Computed values

When Pb11BeSn4Te16 (P1) is calculated with HSEsol, the cell volume per atom is 32.8 Å3/atom.
When trigonal Cs2PtF6 (#164) (shear strain of +2.25% between the [1-100] and [11-20] directions) is calculated with B3LYP, the calculated smallest direct gap is 5.058 eV.
When trigonal Zr6GeSb2 (#157) is calculated with OFR2, the near-Fermi-level density of states (DOS, window half-width ≈ 0.4 eV) is 0.612 states/eV per atom.
When cubic Lu2Ti2O7(110) covered by hexagonal Re(0001) is calculated with r2SCAN+rVV10 with HSE06 band edges (remark: this method failed a lab check: a barrier's change between two metals on one substrate), the Φ_Bn is 0.654 eV and the Φ_Bp is 3.62 eV.
When diffusion of interstitial Mg in bixbyite Y2O3 (doubly positive) is calculated with DFT-r2SCAN (remark: this method missed its lab check), the migration energy for three-dimensional diffusion is 1.05 eV.
We ran r2SCAN+rVV10 on double-layer black P and found that its reversible work of separation per unit interface area is 0.380 J m⁻², its in-plane interlayer spring constant per unit area (k_∥) is 16.3 GPa/nm and its van der Waals gap (nucleus to nucleus) is 3.24 Å.
We ran DFT-r2SCAN on tetragonal Ba2LaCu2VO8 (#123) and found that its compression modulus is 136 GPa.
We ran r2SCAN+U on Co3CrO8 (Cc) and found that its stiffness matrix element C46 is -0.6 GPa.